Simulation summary

Within r²SCAN+rVV10, Sr6Sb2ON (Fm-3m) (remark: metallic, and in good metals electrons carry most of the heat) is found to have a B/G of 1.41, a speed of sound (longitudinal) of 4.53 km s⁻¹, a speed of sound (transverse waves) of 2.74 km s⁻¹, a v$_m$ of 3.02 km s⁻¹, a θ$_D$ of 301 K and a minimum lattice contribution to the thermal conductivity of 0.62 W/(m K).
Within DFT-r2SCAN, Mg3Zr2 (R-3m) is found to have a second-order elastic constant C$_{11}$ of 106 GPa, a second-order elastic constant C$_{12}$ of 32.5 GPa, a second-order elastic constant C$_{13}$ of 23.6 GPa, a second-order elastic constant C$_{33}$ of 123 GPa, a second-order elastic constant C$_{44}$ of 20.4 GPa and a second-order elastic constant C$_{14}$ of -25.8 GPa.
Within r²SCAN+rVV10, triclinic C$_{24}$H$_{24}$N$_4$O$_4$Si (P$\bar{1}$) is found to have an electric field gradient V$_{zz}$ at Si of 1.21 ×10²¹ V/m² and a quadrupole asymmetry parameter for silicon of 0.64.
Within DFT-r2SCAN, rhombohedral Sc$_4$Pt$_2$Ag (R$\bar{3}$m) is found to have a reflectance dip wavelength of 400 nm and a reflectance at the dip minimum of 30 %.
monoclinic MnPt$_6$Al$_5$ (C2/m) was studied in DFT-r2SCAN, where its mean Mn Bader volume equals 10.6 Å^3, its mean Pt Bader volume equals 22.9 Å^3 and its mean Al Bader volume equals 5.1 Å^3.
trigonal YScPt$_2$Ga$_2$ (P$\bar{3}$m1) was studied in DFT-r2SCAN, where its ħω_ph at 50% of cumulative ρ(77 K) equals 7.4 meV.
trigonal LuHfIr$_6$Te$_4$ (P$\bar{3}$m1) was studied in r²SCAN, intrinsic part, bands filled at 300 K, where its spin Hall conductivity σ$_{SH}$ from the r2SCAN meta-GGA equals 735 ħ/e S/cm and its r2SCAN spin Hall conductivity with spin polarization parallel to the spin current equals 369 ħ/e S/cm.
Within r²SCAN+rVV10 with HSE06 band edges, interstitial Si in Ba2SiSe4 (P21/m) is found to have an E$_{ZPL}$ (hole capture, initial charge +1) of 1.65 eV, a Franck-Condon shift d$_{FC}$ for capture of a hole by a center of charge +1 of 0.95 eV, a mean phonon energy E$_{ph}$ for capture of a hole by the +1 charge state of 14 meV, a classical barrier ΔE$_b$ for non-radiative hole capture in the +1 charge state of 0.13 eV, a PL band maximum ħω_max for radiative capture of a VBM hole in charge state +1 of 0.70 eV and an emission FWHM at 300 K for hole capture in charge state +1 of 0.53 eV.
Within DFT-r2SCAN, rhombohedral Y$_2$ThNi$_9$ (R$\bar{3}$m) is found to have a K$_0$ of 147 GPa.
Within r²SCAN+rVV10, hexagonal Hf$_5$NiSb$_3$ (P6$_3$/mcm) is found to have a K$_0$ of 136 GPa.
Within DFT-r2SCAN, a neutral Ni vacancy in orthorhombic LaNiSn (Pnma) (under nickel-rich conditions) is found to have a defect formation energy (no ionic relaxation) of 0.91 eV and a net magnetic moment change Δμ of 0.0 μ_B.
a Nb2AuN(150) slab (Cmcm) was studied in DFT-r2SCAN, where its surface energy per unit area equals 1.7 J m-2.